Computed values

Compound & Symmetry & Case & Theory & Remark & Result \\
\hline
β-silicon nitride & - & Mg$_{Si}$-Ge$_{Si}$ associate & HSE06 & - & binding energy E$_b$ ((Ge$_{Si}$-Mg$_{Si}$) (q = 0) formed from Ge$_{Si}$ (q = 0) + Mg$_{Si}$ (q = 0), positive = bound) 0.11 eV; binding energy E$_b$ ((Ge$_{Si}$-Mg$_{Si}$) (q = -1) formed from Ge$_{Si}$ (q = 0) + Mg$_{Si}$ (q = -1), positive = bound) 0.00 eV \\
elpasolite Rb2NaYF6 & Fm-3m & (100) surface, ending in half a plane of Rb2F2 over NaYF4, from the bulk band edges & r2SCAN & - & surface ionization energy 7.4 eV \\
stannous thiocyanate (Sn(SCN)$_2$) & P$\bar{1}$ & - & r²SCAN+rVV10 shifted to the HSE06 gap & - & long-wavelength limit of the optical refractive index n$_∞$ 2.23; ion-clamped dielectric constant 4.95; refractive index at 589 nm 2.37; long-wavelength Δn 0.531; Δn(589 nm) 0.694; Abbe number (ν$_d$) 10 \\
(0001)-oriented SrTh$_3$N$_4$ surface & P6$_3$/mmc & - & r2SCAN & - & surface energy 1.0 J m⁻² \\
SrKTlO$_2$ & C2/m & - & HSE06+D3(BJ) & - & formation enthalpy -1.8 eV/atom \\
Zr$_{0.5}$Ti$_{1.5}$InN & P6$_3$/mmc & random solid solution & r2SCAN & - & mean nearest-neighbour Ti–N distance 2.11 Å; mean nearest-neighbour Zr–N distance 2.23 Å \\
CoRh$_4$Ir$_5$ & P4/mmm & - & r2SCAN & - & Co 3d orbital occupancy per atom 7.6; E$_F$-referenced center of mass of the occupied Co 3d partial DOS -2.84 eV; Rh 4d orbital occupancy per atom 8.1; E$_F$-referenced center of mass of the occupied Rh 4d partial DOS -3.41 eV; Ir 5d orbital occupancy per atom 7.9; E$_F$-referenced center of mass of the occupied Ir 5d partial DOS -3.67 eV \\
(0001)-oriented La$_2$TeF$_4$ surface & R$\bar{3}$m & top layer F, then F and La, from the bulk band edges & HSE06 & - & surface ionization energy 4.2 eV \\
La$_2$SnS$_5$ & Pbam & CB electrons & HSE06 with spin–orbit coupling & - & largest ratio of power factor to scattering time at 300 K 1.9 ×10¹⁰ W/(m K² s); largest ratio of power factor to scattering time at 600 K 5.5 ×10¹⁰ W/(m K² s) \\
monolayer Bi$_2$Te$_3$ stacked on monolayer ZrNI & - & - & r²SCAN+rVV10 & - & E$_b$ 13.85 meV/Å²; d$_{interlayer}$ 3.746 Å \\
hexagonal Hf(10$\bar{1}$1) on top of cubic ZnSe(110) & - & - & r²SCAN+rVV10 & - & minimum atom–atom distance between film and substrate 2.69 Å; dipole-induced potential shift at the interface -0.0102 eV \\
LaNiCu & Pmma & - & r2SCAN & metallic, and in good metals electrons carry most of the heat & ratio of bulk to shear moduli (K/G) 4.95; longitudinal wave speed c$_L$ 3.73 km s⁻¹; transverse sound velocity 1.49 km s⁻¹; mean acoustic wave velocity 1.69 km s⁻¹; Debye temperature T$_D$ 185 K; minimal lattice thermal conductivity (k$_{min}$) 0.51 W/(m·K) \\
Nb2VSe9 & P21/m & double counting: fixed, bands: pbesol, kelvin: 600 & PBEsol+DMFT at 600 K with a fixed double counting, paramagnetic & - & energy gap from paramagnetic DMFT 0.0 eV; DMFT quasiparticle mass enhancement m*/m$_b$ 1.69; DMFT Sommerfeld coefficient per mole of formula units 13.8 mJ/(mol K²); maximum persistent local magnetic moment along one axis in the paramagnetic state (DMFT) 0.86 μB; largest unscreened (instantaneous) local moment along one axis within DMFT 1.95 μB \\
C$_{15}$H$_{18}$Cl$_2$S$_2$ & C2/c & - & r²SCAN+rVV10 & - & centroid of the occupied Cl 3p PDOS (E$_{VBM}$ = 0) -2.98 eV \\
hcp rhodium metal & - & - & r2SCAN & - & abs. cross section per particle volume (small sphere in water, 400–700 nm) 6.4 μm²/μm³; abs. cross section per particle volume (small sphere in water, 700–1350 nm) 1.8 μm²/μm³ \\
1T-TiTe2 & P-3m1 & - & PBEsol with spin–orbit coupling & - & relative increase in electrical resistivity with temperature at 300 K 0.36 % per K; resistivity ρ at T = 77 K 7.8 μΩ cm; current-weighted electron mean free path at 300 K 5.1 nm; Drude momentum relaxation time at 300 K 9.4 fs; carrier thermal conductivity at 300 K according to the Wiedemann–Franz law 15 W/(m·K); plasma energy ħω_p 3.3 eV \\
berlinite (AlPO4) & P3121 & N on O's site, site 6c at 0.16 0.74 0.78 & r²SCAN with HSE06 band edges & - & zero-phonon transition energy for electron capture by the q = 0 defect 4.00 eV; Franck–Condon shift for electron capture at charge 0 1.31 eV; mean phonon energy E$_{ph}$ for capture of an electron by the 0 charge state 99 meV; lower bound on the HR factor for electron capture at charge 0 13.3; luminescence band maximum for radiative capture of an electron by the defect with charge 0 2.69 eV \\
LaAs$_2$P & Pm & T = 600 K & r2SCAN & metallic, and in good metals electrons carry most of the heat; the lattice part leaves out scattering by electrons, so may be too high & κ$_{lat}$ (a axis) 2.2 W/(m·K); κ$_L$,b 3.5 W/(m·K); c-axis phonon thermal conductivity k$_{ph}$ 2.4 W/(m·K) \\
PtZn$_5$ & C2/m & - & r2SCAN & - & real part of the dielectric function at 633 nm -14; ε″(633 nm) 22 \\
ordered Mg$_{0.75}$Hg$_{0.25}$Te & P$\bar{4}$3m & - & r2SCAN & - & ρ 4.76 g cm⁻³; energy relative to competing phases 9 meV/atom; cohesion energy 2.67 eV/atom \\
Ba$_2$CuF$_7$ & C2/c & - & r²SCAN with spin–orbit coupling & - & hole-band spin splitting 0.00 meV; coefficient α of the SOC-induced valence-band spin splitting 0.00 eV Å; conduction band spin-splitting energy 0.00 meV; coefficient α of the linear-in-k spin splitting in the conduction band 0.00 eV Å \\
CaY$_4$ReIr$_2$AlH$_{24}$ & R3m & gap: G0W0, wavelength: 193, period: 100, width: 30, height: 150 & r²SCAN with the gap of G0W0@r²SCAN, with independent particles & - & index of refraction of the film at 193 nm 2.57; film k at 193 nm 1.08 \\
CsScP$_2$Se$_2$S$_5$ & C2 & - & r²SCAN+rVV10 & - & main component V$_{zz}$ of the EFG tensor at Cs 6.51 ×10²¹ V/m²; asymmetry parameter of the electric field gradient at Cs 0.56; Cs quadrupolar coupling magnitude 0.540 MHz; highest-frequency Cs NQR line 0.112 MHz; main component V$_{zz}$ of the EFG tensor at Sc -1.19 ×10²¹ V/m²; asymmetry parameter of the electric field gradient at Sc 0.41 \\
Li$_5$Pd$_6$Sn & Cmmm & - & r2SCAN & - & real part of the dielectric function at 633 nm -9.7; ε″(633 nm) 15 \\